Computed values

Compound; Symmetry; Method; Result
Cr2RuC; R3m; r²SCAN+SOC; "MAE/V 0.076 MJ/m³; magnetic anisotropy energy (MAE) 0.010 meV per magnetic atom"
VFe2Ir; P4/mmm; r²SCAN+SOC; "MAE/V -5.75 MJ/m³; magnetic anisotropy energy (MAE) -0.61 meV per magnetic atom; total spin magnetisation (μ₀M_spin) 0.85 T"
V3Ni4Si4; Immm; r²SCAN+SOC; "MAE/V 0.082 MJ/m³; magnetic anisotropy energy (MAE) 0.023 meV per magnetic atom"
Mn4CuZnC2; P-6m2; r²SCAN+SOC; "MAE/V 1.10 MJ/m³; magnetic anisotropy energy (MAE) 0.15 meV per magnetic atom; anisotropy field 2.0 T; magnetic hardness parameter 0.87; theoretical limit of the magnetic energy product (BH)_max 366 kJ/m³; total spin magnetisation (μ₀M_spin) 1.36 T"
Sc2MnSn2; C2/m; r²SCAN+SOC; "MAE/V 0.16 MJ/m³; magnetic anisotropy energy (MAE) 0.11 meV per magnetic atom"
TaFeRuGe; F-43m; r²SCAN+SOC; "MAE/V -1.50 MJ/m³; magnetic anisotropy energy (MAE) -0.53 meV per magnetic atom"